DFT results

antiperovskite Sr3SnO was studied in GGA-PBEsol, where its unit cell volume equals 132.0 Å³ and its number of formula units Z equals 1. Within r2SCAN meta-GGA, MoNi9In2 (P4/mmm) is found to have a conventional cell volume of 146.8 Å³, a number of atoms in the cell of 12 and a volume per atom of 12.23 Å³. ScGe2SbSe5 (P3m1) was studied in DFT-LDA, where its conventional cell volume equals 204.7 Å³ and its number of atoms in the cell equals 9. RbYTe2 (P63/mmc) was studied in GGA-PBEsol, where its cell volume equals 287.2 Å³ and its number of formula units Z equals 2. SrLa2Ga2O7 (I4/mmm) was studied in r2SCANh, where its unit cell volume (Z = 2) equals 304.6 Å³. Within r2SCAN meta-GGA, NiCu3Ru5 (Imm2) is found to have a volume of the unit cell of 227.7 Å³ and a number of atoms in the cell of 18. Within r2SCAN meta-GGA, NaSmO2 (I41/amd) is found to have a cell volume of 234.7 Å³ and a number of atoms in the cell of 16. Within PET-OMAD-S (machine-learned potential), TaMoN2 (P3m1) is found to have a unit cell volume of 48.95 Å³, a number of atoms in the cell of 4 and a volume per atom of 12.24 Å³. La3Fe2Co6Ni (R-3m) was studied in PET-OMat-S (machine-learned potential), where its volume of the conventional unit cell (hexagonal axes, Z = 3) equals 561.0 Å³. Within DFT-LDA, In2AlSb3 (I-4m2) is found to have a conventional cell volume of 378.3 Å³ and a number of atoms in the cell of 12. Within PBEsol+D3(BJ), Ti2O3 (R-3c) is found to have a cell volume V (hexagonal axes) of 299.6 Å³ and a number of atoms in the cell of 30. AlB2As3 (P3m1) was studied in HSE06 hybrid DFT, where its conventional cell volume (Z = 1) equals 99.03 Å³. Within rVV10, InB2N2P (Amm2) is found to have a volume of the conventional unit cell of 346.1 Å³, a number of atoms in the cell of 24 and a volume per atom of 14.42 Å³. RuCoAl2 (Fm-3m) was studied in PW91, where its unit-cell volume equals 203.0 Å³, its number of formula units Z equals 4 and its volume per atom equals 12.68 Å³. Within r2SCAN meta-GGA, LiHfIrSn (F-43m) is found to have a unit cell volume (16 atoms) of 265.1 Å³. Within DFT-LDA, ScIrSn (F-43m) is found to have a cell volume V of 243.5 Å³ and a number of formula units Z of 4. Within r2SCAN meta-GGA, FeRuIrSi (F-43m) is found to have a cell volume V (16 atoms) of 206.6 Å³. InGe (Pm-3m) was studied in GGA-PBEsol, where its cell volume equals 43.32 Å³, its number of formula units Z equals 1 and its volume per atom equals 21.66 Å³. MnFeSi2 (P4/mmm) was studied in GGA-PBEsol, where its unit-cell volume (Z = 1) equals 41.54 Å³. Within r2SCAN meta-GGA, pyrite-type PtP2 (Pa-3) is found to have a cell volume (12 atoms) of 187.7 Å³ and a volume per atom of 15.64 Å³. Within r2SCAN+rVV10, Na2HgSnS4 (I-4) is found to have a unit-cell volume (Z = 2) of 418.2 Å³. CrFeRuGe (F-43m) was studied in r2SCAN meta-GGA, where its cell volume (Z = 4) equals 199.4 Å³. Within PET-OMAD-S (machine-learned potential), Cr3Si-type Nb3Os is found to have a volume of the unit cell (Z = 2) of 134.0 Å³ and a volume per atom of 16.75 Å³. Within r2SCAN meta-GGA, LiCu2VSe4 (P-42m) is found to have a unit cell volume (Z = 1) of 190.6 Å³. Within GGA-PBEsol, KLi (Pm-3m) is found to have a unit cell volume of 88.47 Å³ and a number of atoms in the cell of 2. VMnN (I41md) was studied in PET-OMat-S (machine-learned potential), where its cell volume equals 127.0 Å³ and its number of formula units Z equals 4. Sr2Ni2Si5Ge (Amm2) was studied in r2SCAN+rVV10, where its volume of the conventional unit cell (20 atoms) equals 343.6 Å³. Within optB88-vdW, PdCuSnBi (P3m1) is found to have a cell volume V of 89.29 Å³, a number of atoms in the cell of 4 and a volume per atom of 22.32 Å³. chalcopyrite GaAlAs2 was studied in HSE06 hybrid DFT, where its cell volume equals 367.1 Å³, its number of atoms in the cell equals 16 and its volume per atom equals 22.95 Å³. Cs2K2ZnP2 (R-3m) was studied in SevenNet-0 (machine-learned potential), where its unit cell volume (hexagonal axes, 21 atoms) equals 871.8 Å³. Y7BiN7 (P4/mmm) was studied in r2SCAN meta-GGA, where its unit-cell volume (Z = 1) equals 236.5 Å³ and its volume per atom equals 15.77 Å³. Within GGA-PBEsol, Hf2CoCuGe2 (R3m) is found to have a unit cell volume (hexagonal axes, 18 atoms) of 296.2 Å³.